First-principles data

Al2 O6 Ti1 Y1 (P4/mmm) / r2SCAN (remark: another spin order may be lower) / total spin moment per formula unit 1.0 μB
Eu4 Mg1 Sr1 (P4/mmm) / PBEsol (remark: another spin order may be lower) / magnetic moment 30.11 μB per formula unit
Cr2 Ga3 Si1 (P4/mmm) / r2SCAN / magnetic moment per formula unit 0.00 μB
Ba1 Cs1 Cu1 F6 (C2/m) / r2SCAN / total spin moment 0.00 μB/formula unit
rubidium cobalt fluoride (Pm-3m) / PBE+D3 (remark: in its own antiferromagnetic order) / net moment per formula unit 0.00 μB
SrThN2 (R-3m) / r2SCANh / net magnetic moment 0.00 μB per formula unit
As1 I2 Sn2 (P-3m1) / r2SCAN+rVV10 / net magnetic moment 0.00 μB/formula unit
Be8 Bi1 Mg8 P31 Sn16 (P1) / r2SCANh / net magnetic moment 0.00 μB/formula unit